DFT results

crystal, symmetry, case, theory, remark, mean atomic volume [Å³ per atom]
Li₂Tl₂STe₃, "C2, no. 5", +1% biaxial strain in the (001) plane, HSE06 hybrid DFT, -, 31
MoCo2NiAl2, I4mm, -, HSE06 hybrid DFT, doubtful: it relaxed to a cell whose proportions differ from the given one's by over 8%, 12